Calculated properties

Formula & Space group & System & Functional & Remark & Result \\
\hline
La2ScSi2 & P4/mbm & - & r2SCAN & - & reflectance at a wavelength of 450 nm 44 %; reflectance at a wavelength of 550 nm 51 %; reflectance at a wavelength of 633 nm 51 %; reflectance at a wavelength of 650 nm 50 % \\
FeCo2Ga4 & I4/mmm & - & r2SCAN & - & CIELAB lightness 75; b* 1 \\
CaMnF6 & P312 & Bi substituting for Ca, 1 in 6 & PBEsol & doubtful: two programs disagree under PBEsol & ΔE$_{sub}$ 5.40 eV \\
BaSr$_{2}$LaPt & P4/mmm, No. 123 & - & r2SCAN & - & density of electronic states at ε$_{F}$ 0.78 per eV per atom \\
Mn3FeNi2 & P4/mmm & -1.5% biaxial strain in the (110) plane & r2SCAN & - & magnetic moment 2.54 μB per atom \\
TiVC & Pmn2$_{1}$, No. 31 & - & PET-OMAD-S (machine-learned potential) & - & bulk modulus B$_{0}$ 185 GPa \\
MnPd$_{5}$Zn$_{4}$ & P4/mmm, No. 123 & - & r2SCAN & - & E$_{form}$ -0.58 eV/atom \\
C$_{32}$H$_{24}$Br$_{4}$N$_{8}$O$_{10}$Zn & P-1, No. 2 & - & HSE06 & - & calculated E$_{g}$ (direct) 3.26 eV; calculated band gap including spin-orbit coupling 3.25 eV \\
RbSbP2S6 & P21 & - & r²SCAN+rVV10 & - & nearest-neighbour bond length d(P–S) 1.96 Å; nearest-neighbour bond length d(Sb–S) 2.55 Å; nearest-neighbour bond length d(Rb–S) 3.30 Å \\
BaSr2Ti2O7 & I4/mmm & - & r2SCAN & - & conduction-band effective mass parallel to the ab plane 0.46 m_e \\
ZrNiZnSi$_{2}$ & I-4m2, No. 119 & - & HSE06 & - & E$_{form}$ -0.58 eV/atom \\
CdSn2S3 & Imm2 & sheet, 2 layers & rVV10 & - & energy of cleavage 0.53 J/m² \\
InGa$_{2}$AlSbAs$_{3}$ & Amm2, No. 38 & - & r2SCAN & - & average volume per atom 25.7 Å³/atom \\
MgZr3 & Pm-3n & (100) surface & r2SCAN & - & E$_{surf}$ 1.61 J/m² \\
Ba$_{3}$ScHf$_{2}$O$_{9}$ & P-3m1, No. 164 & - & r2SCAN & - & bulk modulus B$_{0}$ 152 GPa \\
Ba$_{5}$Sb$_{4}$ & Cmce, No. 64 & n-type conduction & HSE06 + SOC & - & maximum power factor per unit relaxation time (PF/τ) at room temperature 23 ×10¹⁰ W/(m K² s); maximum power factor per unit relaxation time (PF/τ) at 600 K 33 ×10¹⁰ W/(m K² s); maximum power factor per unit relaxation time (PF/τ) at 900 K 36 ×10¹⁰ W/(m K² s) \\
ZnSnAsP & Cc, No. 9 & (010) facet & r²SCAN+rVV10 & - & E$_{surf}$ 0.86 J/m² \\
ScZr2Ir & Immm & - & r2SCAN & - & modulus of rigidity (G) 57.2 GPa; modulus of elasticity 145 GPa; negative ratio of transverse to axial strain 0.27; ρ 8.56 g cm⁻³; bulk modulus (K) 104 GPa; A^U 0.51 \\
Zn$_{2}$Si$_{2}$P$_{3}$Sb & C2, No. 5 & - & PBEsol & - & lowest ω$_{opt}$(Γ) (< 0 if imaginary) 81.52 1/cm \\
Cs2SrSi4 & R3 & - & r2SCAN & - & E$_{form}$ -0.23 eV/atom \\
C$_{26}$H$_{34}$N$_{2}$O$_{4}$S$_{4}$ & P-1, No. 2 & - & r²SCAN+rVV10 & - & ΔE$_{hull}$ 168 meV atom⁻¹; cohesive energy per atom 4.63 eV/atom; ρ 1.48 g cm⁻³ \\
CuZn(110)–β-silicon nitride-type silicon nitride (10−10) interface & - & - & r²SCAN+rVV10 & - & equilibrium interfacial distance d$_{0}$ 1.97 Å \\
MoPt$_{2}$Ni & P4/mmm, No. 123 & - & LDA & - & magnetic moment 0.00 μB per atom \\
ZnHg$_{4}$Se$_{2}$Te$_{3}$ & I-4m2, No. 119 & - & B3LYP & - & calculated band gap 0.27 eV \\